Simulation summary

MnSnO4 in Cmmm
functional: r²SCAN+U
calculated direct band gap: 1.64 eV
calculated energy gap including spin-orbit interaction: 1.20 eV

monoclinic Mn(N2H5)Cl3·2H2O in P21/c
functional: HSE06
calculated direct band gap: 5.58 eV